DFT results

With HSE06, we obtain for LaYRu2Ge2Si4 (Amm2) a calculated E_gap of 0.0 eV.